Simulation summary

We ran r²SCAN on the (211) surface of Zr4PtGa in I422 and found that its Ead (intact H2O, r2SCAN) is -1.06 eV.